Simulation summary

We ran r2SCAN on Cu3PSe3S (Cm) and found that its highest longitudinal piezoelectric constant e is 0.11 C m⁻², its maximum longitudinal piezoelectric strain constant is 1.5 pC/N, its maximum shear piezoelectric response d_shear is 2.9 pC/N, its hydrostatic piezoelectric strain coefficient (magnitude) is 0.6 pC/N, its longitudinal piezoelectric g constant maximised over direction is 11.5 mV m/N and its highest thickness coupling coefficient k_t² is 0.1 %.